Crystal  Space group  Method  Energy of mixing from YNbSe4 and YTaSe4 in the C2/c structure [meV/atom]
Y2TaNbSe8  No. 5  r2SCAN  -0.141